| compound | symmetry | system | theory | remark | result |
|---|---|---|---|---|---|
| Fd-3m TiW(110) [bcc (110)] on F-43m InSb(110) | - | - | r²SCAN+rVV10 | this method failed a lab check: work of separation | work of separation per unit area 2.48 J m⁻² |
| Sc₂NiAl₄Si₂ | I4/mmm | - | DFT-r2SCAN | - | Sc 3d orbital occupancy per atom 2.0; occupied Sc 3d band centre relative to E_F -2.22 eV; Ni 3d orbital occupancy per atom 8.9; occupied Ni 3d band centre relative to E_F -3.30 eV; Al 3p orbital occupancy per atom 2.2; occupied Al 3p band centre relative to E_F -4.69 eV |
| ordered Hf₀.₅Zr₀.₅Au₂ | P4/mmm | - | DFT-r2SCAN | - | colour parameter L* 76; CIELAB a* (+ red, − green) -4; b* coordinate in CIELAB colour space 0.00; chroma C* 4 |
| Ca₃Sb₂O | Cmcm | - | r²SCAN+rVV10 | - | D_calc 4.20 g/cm3; energy above the convex hull of competing phases 64 meV per atom; E_coh 4.28 eV atom⁻¹; electronic DOS g(E_F) 0.13 per eV per atom |
| ordered Sn₀.₈Ge₀.₁Si₀.₁ | I4̄ | - | MACE-MPA-0 (machine-learned potential) | - | bulk modulus 39 GPa |
| Pt₉Al₂Ga | P3̄m1 | - | DFT-r2SCAN | without LO-TO splitting | highest phonon wavenumber at q = 0 (without LO–TO splitting) 235 cm⁻¹ |
| D019 Fe3Sn | P63/mmc | +2.4% biaxial strain in the (0001) plane, other dimensions held | DFT-r2SCAN | without LO-TO splitting | highest phonon wavenumber at q = 0 (without LO–TO splitting) 254 cm⁻¹ |
| SrCu₂GeS₄ | P3₂21 | substitutional F impurity at the S site (F_S), 6c position, (x, y, z) = (0.04, 0.53, 0.95), growth chemical potentials minimizing the defect's E_form | r²SCAN with HSE06 band edges | - | formation energy in the +1 charge state with the Fermi level at the valence band maximum 0.90 eV; formation energy in the 0 charge state with the Fermi level at the valence band maximum 2.47 eV; formation energy in the -1 charge state with the Fermi level at the valence band maximum 3.02 eV |
| MgAuZn | P-62m | - | DFT-r2SCAN | - | shear elastic modulus 22.4 GPa; Young modulus 61.9 GPa; lateral contraction ratio ν 0.39; D_calc 8.94 g/cm3; bulk modulus under hydrostatic loading 90.0 GPa; A^U 1.7 |
| dimanganese antimonide (Mn₂Sb) | F4̄3m | elements: metals | DFT-r2SCAN | another defect is cheaper | lowest E_f (antisite pair) 2.11 eV |
| rubidium hexachlorostannate (Rb₂SnCl₆) | Fm3̄m | holes in the valence band | r²SCAN + SOC | - | thermoelectric power at 600 K and a carrier density of 1e+18 cm⁻³ 791 uV/K; thermoelectric power at 600 K and a carrier density of 1e+19 cm⁻³ 592 uV/K; thermoelectric power at 600 K and a carrier density of 1e+20 cm⁻³ 394 uV/K; thermoelectric power at 600 K and a carrier density of 1e+21 cm⁻³ 198 uV/K |
| YCu₂Zn₂ | I4/mmm | - | DFT-r2SCAN | - | K/μ 3.32; longitudinal sound velocity 4.43 km s⁻¹; S-wave velocity V_S 2.05 km s⁻¹; average sound velocity 2.31 km s⁻¹; T_Debye 269 K; lower limit of lattice thermal conductivity 0.73 W/m·K |
| Sr2Au3Al4Si | P-4m2 | - | DFT-r2SCAN | - | Im ε_inter at ħω = 0.5 eV 66; Im ε_inter at ħω = 0.75 eV 48; Im ε_inter at ħω = 1 eV 34; Im ε_inter at ħω = 1.25 eV 29; Im ε_inter at ħω = 1.5 eV 19; Im ε_inter at ħω = 2 eV 14 |
| HgSbOSe | C2 | - | DFT-PBEsol | - | polycrystalline shear wave velocity 1.170 km s⁻¹; Θ_D (elastic) 141.5 K |
| Mg3Cu2Ga3 | Cmcm | - | DFT-r2SCAN | - | ħω_p (intraband, unscreened) 5.51 eV; lowest of the three principal unscreened plasma energies 4.86 eV; lowest plasmon energy 13.54 eV; quasi-static Q_LSPR (−ε_1/ε_2) at 633 nm 0.73; opaque-surface solar absorptance α_sol 26 %; visible light transmittance of a 10 nm film 20 % |
| ScPd₅Sb | P4/mmm | - | SevenNet-l3i5 (machine-learned potential) | - | bulk modulus 130 GPa |
| Fe₂AlGe | Fm3̄m | - | DFT-r2SCAN | - | plasma frequency ω_p 4.32 eV; square root of the mean-square Fermi velocity 3.98 ×10⁵ m/s; resistivity–mean free path product (ρλ) 11.2 ×10⁻¹⁶ Ω m² |
| BaMn2Ru4O11 | C2/c | - | r²SCAN+U | - | shear elastic modulus 67.6 GPa; Young modulus 178 GPa; lateral contraction ratio ν 0.32; D_calc 6.64 g/cm3; bulk modulus under hydrostatic loading 159 GPa; A^U 0.13 |
| orthorhombic antiperovskite Ba₃GeO(100) surface | - | film 7.5 angstroms in thickness | r²SCAN+rVV10 | - | surface electron affinity χ 1.7 eV |
| MgGeP₂(100) (I4̄2d)/MgSiAs₂(100) (I4̄2d) heterostructure, fit 2 | - | - | DFT-HSE06 | not checked against measurements | VBO (MgGeP₂ relative to MgSiAs₂) -0.28 eV; CBO (MgGeP₂ relative to MgSiAs₂) 0.05 eV |
| EuPd3B | Pm-3m | - | DFT-PBEsol | - | computed band gap 0.0 eV |
| YNi6Si6 | P-4b2 | - | DFT-r2SCAN | - | Y 4d orbital occupancy per atom 2.3; occupied Y 4d band centre relative to E_F -3.36 eV; Ni 3d orbital occupancy per atom 8.9; occupied Ni 3d band centre relative to E_F -2.69 eV; Si 3p orbital occupancy per atom 3.0; occupied Si 3p band centre relative to E_F -5.02 eV |
| GaHfCl₅ | C2/c | - | r²SCAN+rVV10 shifted to the HSE06 gap | - | direct optical absorption onset E_onset at 1 μm⁻¹ 3.71 eV; computed onset energy in excess of the band gap E_g 0.14 eV; direct optical absorption onset E_onset at 10 μm⁻¹ 3.88 eV; 589 nm absorption coefficient due to k-conserving transitions 0.00 per μm; ideal solar cell efficiency for a 0.5 μm thick absorber with direct absorption only 0.5 % |
| Zn4SeS2Te | Cm | +3.6% uniaxial strain along [100] | DFT-r2SCAN | - | average volume per atom 23 Å³/atom |
| CaAg4F6 | P1 | - | r²SCAN + SOC | The undoped crystal's own electrons and holes change the coefficient by 10 μV/K or more up to 10¹⁸ per cm³ at 600 K and up to 10¹⁹ at 900 K, and the second set's often at heavier doping and lower temperature too. Those values, of which some even have their sign reversed, hang on the gap, and on giving electrons and holes the same relaxation time. r2SCAN usually makes a gap too narrow. HSE06 gives these bands a gap of 2.35 eV; The holes are so heavy that they may hop rather than move in bands, which the calculation assumes | relaxation-time-normalized electrical conductivity of the undoped crystal along its most conductive axis at 600 K 0.00077 ×10¹⁸ per Ω m s; relaxation-time-normalized electrical conductivity of the undoped crystal along its most conductive axis at 900 K 0.037 ×10¹⁸ per Ω m s; second-highest principal conductivity over scattering time at 600 K without doping 0.00073 ×10¹⁸ per Ω m s; second-highest principal conductivity over scattering time at 900 K without doping 0.035 ×10¹⁸ per Ω m s; smallest principal value of intrinsic σ/τ at 600 K 0.00059 ×10¹⁸ per Ω m s; smallest principal value of intrinsic σ/τ at 900 K 0.028 ×10¹⁸ per Ω m s |
| Nb₁₀AgAu | C2/m | - | DFT-PBEsol | - | lowest ω_opt(Γ) (< 0 if imaginary) 34.10 cm⁻¹ |
| Ba₂B₁₀O₁₇ | P1̄ | geometry optimized with r2SCAN | an optimally tuned hybrid with spin-orbit coupling | - | computed minimum direct band gap 9.63 eV |
| RbSb₂ | C2/m | - | r²SCAN+rVV10 with HSE06 band edges | - | p-type pinning level above the valence band edge -0.89 eV; n-type doping limit below the CBM -0.19 eV |
| BaAl₄O₇ | Pnma | substitutional Mg impurity at the Al site (Mg_Al), 8d site (0.16, 0.0, 0.8) | r²SCAN with HSE06 band edges | further charges may be stable | ZPL (e⁻ capture at q = 0) 4.17 eV; lattice reorganization energy λ (e⁻ capture, initial q = 0) 1.63 eV; ⟨ħω⟩ (e⁻ capture, initial q = 0) 57 meV; classical activation energy for non-radiative electron capture by a centre of charge 0 0.99 eV; PL peak position for radiative electron capture by the 0 charge state 2.54 eV; emission FWHM at room temperature for electron capture in charge state 0 0.80 eV |
| Hf₂CoAl₃ | Cmmm | cell parameters taken from Ti₂CoAl₃ | vdW-DF-C09 | - | N(E) within ~0.2 eV of E_F 0.721 states/eV per atom |
| C4H9Cl2F3O3PSeSb | P21/c | - | HSE06+D3(BJ) | - | ΔE_f -0.6 eV atom⁻¹ |
| K₈SrTe₆ | I4̄2m | - | r²SCAN+rVV10 | - | η of the EFG at K 0.56; highest K NQR frequency 0.580 MHz; Sr-site V_zz 5.73 ×10²¹ V/m²; η of the EFG at Sr 0.00 |